First-principles data

Formula	Symmetry	Method	Result
AgAuZnSiS4	I-4	HSE06	unit cell volume (Z = 2) 332.5 Å³
BiGa₂SbO₈	Immm, No. 71	r²SCAN	cell volume (24 atoms) 269.6 Å³
NdMnReO6	Pna21	r²SCAN+U	cell volume (Z = 4) 449.6 Å³
HgAg₂GeS₂Te₂	Fmm2, No. 42	LDA	unit cell volume (Z = 4) 833.4 Å³; volume per atom 26.04 Å³
AlInCu₂O₄	P3̄m1, No. 164	PBEsol	volume of the conventional unit cell 94.54 Å³; number of atoms in the cell 8
Y₅Gd₃O₁₂	P1, No. 1	r²SCAN	cell volume V (Z = 2) 609.2 Å³; volume per atom 15.23 Å³
HfZr5Si4	P4/m	r²SCAN	cell volume 186.0 Å³; number of atoms in the cell 10
SbAs	R3m, No. 160	OFR2	volume of the unit cell (hexagonal axes) 152.0 Å³; number of formula units Z 3; volume per atom 25.33 Å³
Ti₄Sc₂O₁₁	C2/m, No. 12	r²SCAN	unit cell volume (Z = 2) 400.8 Å³
CaBaF₄	R3̄m, No. 166	PET-MAD-S 1.6+D3(BJ) (machine-learned potential)	unit cell volume (hexagonal axes) 295.7 Å³; number of formula units Z 3; volume per atom 16.43 Å³
Pt₄Zr₃Sb₄	P4̄3m, No. 215	r²SCAN	unit cell volume 256.0 Å³; number of formula units Z 1
WIn₂SrTe₆	P3̄m1, No. 164	r²SCAN	unit cell volume 328.8 Å³; number of formula units Z 1
Al₂In₄P₃As₃	Cm, No. 8	LDA	volume of the unit cell (24 atoms) 592.3 Å³; volume per atom 24.68 Å³
rhombohedral As	-	r²SCAN+D3(BJ)	unit cell volume (hexagonal axes) 129.8 Å³; number of atoms in the cell 6; volume per atom 21.63 Å³
Co₃ZrB	Pm3̄m, No. 221	HSE12s	unit cell volume (Z = 1) 54.69 Å³
Al₂IrV	P4/mmm, No. 123	r²SCAN	cell volume 56.60 Å³; number of atoms in the cell 4
TaGaGd₂O₇	Imma, No. 74	r²SCAN	unit cell volume 542.5 Å³; number of atoms in the cell 44
CdGePBi	I2₁2₁2₁, No. 24	r²SCAN	unit cell volume (16 atoms) 446.5 Å³
C3H9IPb	P21/m	rVV10	unit cell volume (28 atoms) 363.0 Å³; volume per atom 12.97 Å³
TiZr₃Sb₂As₂	P6̄m2, No. 187	r²SCAN	cell volume V 345.7 Å³; number of formula units Z 2; volume per atom 21.60 Å³
Al₈Pt₄WRu	C2/m, No. 12	PET-OMat-S (machine-learned potential)	cell volume V (28 atoms) 439.3 Å³
ScAlIn2O6	R3	SevenNet-l3i5 (machine-learned potential)	volume of the unit cell (hexagonal axes, 30 atoms) 350.4 Å³; volume per atom 11.68 Å³
ZnPbSeTe	R3m, No. 160	PBEsol	conventional cell volume (hexagonal axes, Z = 3) 304.5 Å³
szmikite (MnSO₄·H₂O)	-	r²SCAN+U	cell volume V (Z = 4) 385.9 Å³; volume per atom 10.72 Å³